Computed values

Ga3AlAs4 (I-42m, no. 121)
functional: HSEsol
unit-cell volume: 357.4 Å³
number of atoms in the cell: 16

MgSnO2 (P-4m2)
functional: MACE-MPA-0 (machine-learned potential)
unit-cell volume (Z = 1): 62.27 Å³

NiGa2Se2 (R3m, no. 160)
functional: DFT-r2SCAN
unit-cell volume (hexagonal axes): 306.3 Å³
number of atoms in the cell: 15
volume per atom: 20.42 Å³

AgRu7 (P4/mmm, no. 123)
functional: r²SCAN+SOC
unit-cell volume (8 atoms): 112.3 Å³
volume per atom: 14.04 Å³